crystal & symmetry & case & theory & remark & maximum power factor divided by relaxation time at room temperature [×10¹⁰ W/(m K² s)] & maximum power factor divided by relaxation time at 600 K [×10¹⁰ W/(m K² s)] & maximum power factor divided by relaxation time at 900 K [×10¹⁰ W/(m K² s)] \\
\hline
C7H2Ag2O6 & C2/c, #15 & n-type carriers & HSE06 with spin–orbit coupling & The electrons are so heavy that they may hop rather than move in bands, which the calculation assumes & 10 & 10 & 9.1 \\
barium perchlorate (Ba(ClO4)2) & Fddd, #70 & free holes & r2SCAN with spin–orbit coupling & The holes are so heavy that they may hop rather than move in bands, which the calculation assumes & 12 & 13 & 12 \\
LaHfTaO6 & P-31c, #163 & free holes & r2SCAN with spin–orbit coupling & - & 17 & 25 & 29 \\
Nd4O4Se3 & Amm2, #38 & free holes & r2SCAN with spin–orbit coupling & - & 48 & 85 & 100 \\